rhombohedral HgReCl6 (R3) by HSE06 → net magnetic moment 0.00 μB per formula unit